Computed values

| compound | symmetry | functional | Fröhlich coupling α of the electrons | binding of the electrons' large polaron [meV] | Fröhlich coupling α of the holes | mean energy of the longitudinal polar phonons [meV] | electronic permittivity behind the polarons |
|---|---|---|---|---|---|---|---|
| NaBi₂Sb₃O₁₁ | Pn3̄ | DFT (r2SCAN) | 4.34 | 220.2 | 7.88 | 48 | 4.44 |